Simulation summary

DFT-PBEsol run on BiSbGeO5 (Cm) finished: volume of the unit cell = 458.6 Å³, number of atoms in the cell = 32
DFT (r2SCAN) run on Fe5Sb4 (iron antimonide) (Imm2, orthorhombic) finished: volume of the unit cell (Z = 2) = 312.8 Å³, volume per atom = 17.38 Å³
r2SCAN+rVV10 run on o-SiP finished: volume of the unit cell (Z = 24) = 994.6 Å³
MACE-MPA-0 (machine-learned potential) run on La3Pt3Ge (lanthanum platinum germanide) (P-1, triclinic) finished: volume of the unit cell = 339.4 Å³, number of atoms in the cell = 14